First-principles data

crystal & symmetry & functional & result \\
\hline
MgBe2H6 & Ibam & r²SCAN & Bader volume averaged over Mg sites 6.6 Å3; Bader volume averaged over Be sites 2.0 Å3; Bader volume averaged over H sites 12.6 Å3 \\
BaPtGa3 & I4mm & r²SCAN & Bader volume averaged over Ba sites 24.9 Å3; Bader volume averaged over Pt sites 26.8 Å3; Bader volume averaged over Ga sites 19.1 Å3 \\
manganese hydrazinium sulfate & P-1 & r²SCAN+U+rVV10 & Bader volume averaged over Mn sites 10.2 Å3; Bader volume averaged over N sites 11.5 Å3; Bader volume averaged over H sites 2.5 Å3; Bader volume averaged over S sites 3.6 Å3; Bader volume averaged over O sites 15.8 Å3 \\
Ni6IrZn2 & C2/m & r²SCAN & Bader volume averaged over Ni sites 11.2 Å3; Bader volume averaged over Ir sites 15.2 Å3; Bader volume averaged over Zn sites 11.2 Å3 \\